First-principles data

With HSE06+D3, we obtain for a sheet of LaFI2 a calculated Eg (direct) of 3.837 eV.

Calculations on CaMgZr2O6 (space group Pmn21, No. 31) with B1WC yield a calculated Eg (direct) of 5.539 eV.

With DD-RSH-CAM, we obtain for CsKPbF6 (space group P3m1, No. 156) a calculated Eg (direct) of 9.222 eV.

With rVV10, we obtain for C6H4BCl3N2S (space group C2/m, No. 12) a calculated Eg (direct) of 1.884 eV.

Calculations on AuC6F5 (space group Cmcm, No. 63) with LC-ωPBE yield a calculated Eg (direct) of 8.543 eV and a median optical transition energy of 13.83 eV.

Calculations on TiRuTe (space group F-43m, No. 216) with QSGW yield a calculated Eg (direct) of 1.769 eV.

Calculations on Nb2GeO6 (space group C2/c) with evGW0@r²SCAN yield a calculated Eg (direct) of 3.468 eV.

Calculations on CuNCO (space group P21/m, No. 11) (ε_biax = -1.5% in the (001) plane) with TPSSh yield a calculated Eg (direct) of 3.888 eV.

With HSE06+D3, we obtain for Kr (space group Fm-3m, No. 225) a calculated Eg (direct) of 8.650 eV, a Hill-averaged shear modulus GH of 0.99 GPa, a VRH-averaged elastic modulus E of 2.53 GPa, an elastic modulus C11 of 2.62 GPa, an elastic modulus C12 of 1.49 GPa and an elastic modulus C44 of 1.46 GPa. Experiment gives Kr (solid, Fm-3m) a band gap of 11.6 eV (single crystal).

Calculations on KHS (space group R3m, No. 160) with HSE06 yield a calculated Eg (direct) of 4.392 eV.

With HSE06, we obtain for CaGeI4 (space group C2/m, No. 12) a calculated Eg (direct) of 3.153 eV.

With PBEsol, we obtain for SrSn2Te3 (space group P-3m1, No. 164) a calculated Eg (direct) of 0.573 eV.